Computed values

formula, space group, system, theory, remark, result
wurtzite zinc oxide, -, Na dopant on a Zn site neighboring an Ag dopant on a Zn site, PBE0, a level of Na_Zn may be missing, "E_bind (Ag_Zn^{+} + Na_Zn^{-} → (Ag_Zn–Na_Zn)^{0}, positive = bound) 0.59 eV; E_bind (Ag_Zn^{0} + Na_Zn^{-} → (Ag_Zn–Na_Zn)^{-}, positive = bound) 0.20 eV; E_bind (Ag_Zn^{-} + Na_Zn^{-} → (Ag_Zn–Na_Zn)^{2-}, positive = bound) -0.50 eV"
ZnS(001) with an ErSb overlayer, -, -, r2SCAN, -, interface energy E_int -0.54 J/m²
MgS2O6, #146, -, rVV10, without LO-TO splitting, ω_max(Γ) 1143 cm⁻¹
NaCl-type magnesium selenide, -, Sc dopant on a Mg site, r2SCAN with HSE06 band edges, further charges may be stable, photoluminescence linewidth at 300 K for recombination of a valence-band hole with the defect in charge state 0 0.36 eV
Pt2MnSc, #139, -, r2SCAN, -, abs(m_spin) on Mn (SOC) 4.15 μB; abs(m_spin) on Pt (SOC) 0.16 μB; total spin magnetization with SOC 4.49 μB per formula unit
YSc3Pd4, P4/mmm, -, r2SCAN, -, real relative permittivity (n² − k²) at 633 nm -5.7; ε_2 at 633 nm 6.5
AlPt4Mg2La, #166, -, r2SCAN, -, nearest-neighbour Pt–Al distance 2.53 Å; nearest-neighbour Mg–Pt distance 2.61 Å; nearest-neighbour La–Pt distance 3.14 Å
Na3La2ScTe6, C2/m, -, r2SCAN+rVV10, -, occupied Te 5s band center relative to the valence band maximum -9.98 eV; n(Te 5p) per atom summed over filled states 4.8; occupied Te 5p band center relative to the valence band maximum -1.57 eV
InAuHf, #139, "neutral In-on-Hf antisite, 30-atom cell", r2SCAN+SOC, -, electronic DOS in a window of about ±0.4 eV centered on the Fermi energy 0.351 states/eV per atom
NaTl2USe4, P2/m, -, r2SCAN+rVV10, -, calculated minimum direct energy gap 0.64 eV; calculated SOC-corrected band gap 0.38 eV
TiBa2As3, #63, -, r2SCAN+rVV10, -, density of states at the Fermi level 0.28 per eV per atom
Ba3(BO3)As, P63/mmc, O on As's site, r2SCAN with HSE06 band edges, -, no. of unpaired e⁻ (charge +1) 0.00; no. of unpaired e⁻ (charge 0) 1; no. of unpaired e⁻ (charge -1) 0.00
CuCeKCl6, #15, -, r2SCAN+rVV10, -, magnetization M 0.0 μB per atom
Pt6CuGa, Fm-3m, -, r2SCAN, -, G 69 GPa; elastic modulus 188 GPa
MoInO4, #65, -, r2SCAN+U, -, density ρ 6.31 g cm⁻³; E_hull (compound itself excluded from the hull) 8 meV atom⁻¹
AlAuI4, #82, -, PBEsol, -, atomic volume 37 A^3/atom
AcKPo2, #166, -, r2SCAN+rVV10, -, nearest-neighbour Ac–Po distance 3.42 Å; nearest-neighbour K–Po distance 3.60 Å
MgCu2GeTe4, #121, hole transport, HSE06 + spin-orbit coupling, -, maximum power factor per unit relaxation time (PF/τ) for Seebeck magnitudes ≥ 100 μV/K at 900 K 30 ×10¹⁰ W/(m K² s)
Al2AuPd4Y, #139, -, r2SCAN, -, average Bader volume of Y 13.6 Å^3; average Bader volume of Pd 20.2 Å^3; average Bader volume of Au 21.8 Å^3; average Bader volume of Al 6.1 Å^3
Sn20Al14La6Sb19, #164, -, r2SCAN, -, density ρ 5.13 g cm⁻³; E_hull (compound itself excluded from the hull) 36 meV atom⁻¹; cohesive energy of the solid 3.57 eV per atom; Fermi-level density of states 0.09 per eV per atom
GaAuS2, #9, hole trapped by its own lattice distortion, r2SCAN, no self-trapped carrier was found, energy gain upon self-trapping 0.00 eV
AsOF, Cc, +2% biaxial strain in the (100) plane, HSE06+BSE, -, lowest direct exciton binding energy 1.290 eV; E_opt (first bright exciton) 4.360 eV; BSE refractive index at 589 nm 1.883
hexagonal rubidium magnesium fluoride, -, "Ho dopant on a Mg site, site 2a at 0 0 0, in the growth that favours it most", r2SCAN with HSE06 band edges, -, formation energy at the VBM for charge state +1 -5.89 eV; formation energy at the VBM for charge state 0 2.47 eV; formation energy at the VBM for charge state -1 12.21 eV
SnS1.872O0.128, #164, substitutionally disordered alloy, HSE06, -, calculated SOC-corrected band gap 2.44 eV; calculated min. direct E_g (sampled k-points) 3.16 eV; calculated bandgap bowing coefficient b 3.38 eV
Pt4Ca2Si3Sb, #115, -, r2SCAN, -, small-sphere absorption in water over the 400–700 nm range 28 μm²/μm³; small-sphere absorption in water over the 700–1350 nm range 4.7 μm²/μm³
Sr3Ni2In3, C2/m, -, r2SCAN, -, elastic constant C46 -2.5 GPa
Rb3(SeO4)2, C2, -, r2SCAN, -, hole mass along an axis tilted 13° from [10−1] 9.9 m₀; hole mass along an axis tilted 5° from [101] 23 m₀
Mg2Cd8SeSTe8, #1, at 1.5 GPa, r2SCAN, -, calculated bandgap energy 1.4 eV
Sc5IrIn4, P4/mmm, -, r2SCAN, -, lattice constant a 3.212 Å; unit-cell edge length c 20.60 Å; density ρ 6.846 g cm⁻³; mean NN distance 3.020 Å; shortest bond length from In to its first coordination sphere 3.112 Å; d_max from In to its first coordination shell 3.212 Å
non-crystalline (Al2O3)0.383(HfO2)0.582(Ta2O5)0.035, -, -, r2SCAN+rVV10, a learned potential made the glass, glass-limit thermal conductivity at 300 K from Cahill's formula 1.1 W/(m K); Cahill–Pohl κ_min in the high-temperature limit 1.2 W/(m K); longitudinal sound velocity v_l 5.57 km/s; transverse sound velocity v_t 2.92 km/s
Sn4CuNi, #123, -, PBEsol, -, electronic DOS in a window of about ±0.4 eV centered on the Fermi energy 0.411 states/eV per atom
ZrCoSbO6, #102, -, r2SCAN+U, -, magnetization M 0.0 μB per atom